Simulation summary

formula  symmetry  system  functional  result
cubic PdCuAl2  Fm-3m  (110) slab, 10.6 Å film  r2SCAN  average nearest-neighbour interatomic distance 2.558 Å; film thickness measured between the outermost atomic centers 8.604 Å; shortest nearest-neighbor distance 2.521 Å
trigonal Ca2MgIn6  P-3m1  (11-20) slab, 9.6 Å film  r2SCAN  average nearest-neighbour interatomic distance 3.016 Å; film thickness measured between the outermost atomic centers 9.326 Å; shortest nearest-neighbor distance 2.863 Å
cubic ZnZr  Pm-3m  on the lattice of CuZr  r2SCAN  average nearest-neighbour interatomic distance 2.819 Å; average nearest-neighbor distance at the 8-coordinate Zn site 2.819 Å
CaCrCl6  R-3  -  r2SCAN  average nearest-neighbour interatomic distance 2.367 Å; length of lattice vector c 16.94 Å; average distance from the Cl site to the atoms in its nearest-neighbour shell 2.311 Å
tetragonal Ti2MoNi  P4/mmm  on the lattice of Ti2MoPd  r2SCAN  average nearest-neighbour interatomic distance 2.728 Å; average nearest-neighbor distance at the 14-coordinate Ni site 2.909 Å
rhombohedral Na2ZnSnCl6  R3  on the lattice of Na2CdSnCl6  PBEsol  average nearest-neighbour interatomic distance 2.584 Å; average nearest-neighbor distance at the 6-coordinate Zn site 2.503 Å
L12 Fe3Pt  Pm-3m  spins 120° order  PBEsol  average nearest-neighbour interatomic distance 2.597 Å
Cu2CdGeTe4  I-42m  on the lattice of Cu2ZnGeTe4  r2SCAN  average nearest-neighbour interatomic distance 2.567 Å; average nearest-neighbor distance at the 4-coordinate Cd site 2.785 Å
trigonal MgPb2S2Se  P-3m1  (10-10) slab, 14.0 Å film  HSE06  average nearest-neighbour interatomic distance 2.704 Å; film thickness measured between the outermost atomic centers 12.80 Å; shortest nearest-neighbor distance 2.499 Å
tetragonal Pt2Au  I4/mmm  (110) slab, 7.9 Å film  r2SCAN  average nearest-neighbour interatomic distance 2.761 Å; film thickness measured between the outermost atomic centers 6.199 Å; shortest nearest-neighbor distance 2.729 Å
monoclinic SbAlB2P4  Pm  on the lattice of GaAlB2P4  r2SCAN  average nearest-neighbour interatomic distance 2.083 Å; average nearest-neighbor distance at the 4-coordinate Sb site 2.549 Å
Sr2CuPd3P4  P-4m2  +3% biaxial strain in the (001) plane, other dimensions held  r2SCAN  average nearest-neighbour interatomic distance 2.655 Å; shortest bond length from P to its first coordination sphere 2.458 Å; largest P–ligand distance in the first coordination shell 2.548 Å